r2SCAN run on SrPdPtIn5 in Imm2, orthorhombic finished: mean Bader basin volume (Sr) = 21.2 Å³, mean Bader basin volume (Pd) = 24.2 Å³, mean Bader basin volume (Pt) = 27.3 Å³, mean Bader basin volume (In) = 23.3 Å³
r2SCAN run on CdZnSeS in R3m finished: volume = 24.0 Å³ per atom
HSE06 with r2SCAN's spin-orbit shift run on bilayer with BiTeCl on top of SnS2 finished: theoretical lower sheet's gap = 2.46 eV
r2SCAN and HSE06 run on beta-copper tetraborate finished: static dielectric constant = 7.2
TM run on Zn2SnGeN4 in Pc, monoclinic finished: electron effective mass = 0.11 electron masses
r2SCAN run on SrPdAg4 in P-6m2, hexagonal finished: colour CIELAB (L*) = 82, colour CIELAB (a*) = 7, colour CIELAB (b*) = 16, colour CIELAB (C*) = 18
r2SCAN+U shifted to the HSE06 gap run on fairfieldite (Ca2Mn(PO4)2·2H2O) finished: refractive index at long wavelengths = 1.65, electronic permittivity = 2.73, refractive index at 589 nm = 1.67, birefringence at long wavelengths = 0.024, birefringence at 589 nm = 0.024, Abbe number = 72; vs measured: refractive index = 1.644 (fairfieldite, at 589 nm, single tabulated value)
r2SCAN run on Sc2HfSi in C2/m finished: density = 5.81 g/cm³, energy above competing phases = 98 meV/atom, cohesive energy = 5.24 eV/atom, states at Fermi level = 0.69 per eV per atom